Simulation summary

linear response in r²SCAN predicts that CaIrGa4 [Pmma] has an electron-phonon coupling constant λ (r2SCAN) of 0.38.

linear response in r²SCAN predicts that BaNb6S8 [P-6] has an electron-phonon coupling constant λ (r2SCAN) of 0.24.